First-principles data

Within r2SCAN+rVV10, Ir6Y7Cl2 (space group I4/mmm, No. 139) is found to have a total spin moment of 0.00 μB/formula unit.